First-principles data

We ran r2SCAN+rVV10 on a-Si0.51Ba0.31Ge0.11B0.07O1.655 (remark: a learned potential made the glass) and found that its ⟨Z*⟩ of B is 2.13 e, its ⟨Z*⟩ of Ba is 2.62 e, its ⟨Z*⟩ of Ge is 3.15 e, its ⟨Z*⟩ of O is -1.75 e and its ⟨Z*⟩ of Si is 3.11 e.